{"formula": "Mg2CuGaSe4", "sg": "I-42m", "xc": "PET-OMAD-S (machine-learned potential)", "lowest optical-branch frequency at the BZ center (negative for an imaginary mode) [cm^-1]": 65.19, "mean linear thermal expansivity at room temperature [ppm/°C]": 5.846, "thermodynamic Grüneisen parameter γth at room temperature": 0.588, "Cp at room temperature [J/(mol K)]": 187.12, "third-law entropy at 298.15 K [J/(mol K)]": 283.04}
{"formula": "tetragonal Al₃GaSb₄", "sg": "I-42m", "xc": "PET-OMAD-S (machine-learned potential)", "lowest optical-branch frequency at the BZ center (negative for an imaginary mode) [cm^-1]": 63.27, "mean linear thermal expansivity at room temperature [ppm/°C]": 3.431, "thermodynamic Grüneisen parameter γth at room temperature": 0.373, "Cp at room temperature [J/(mol K)]": 184.40, "third-law entropy at 298.15 K [J/(mol K)]": 276.32}